Calculated properties

With GGA-PBEsol, we obtain for GaAl2P3 (I-4m2) a hole effective mass (harmonic mean over directions) of 0.296 m_e.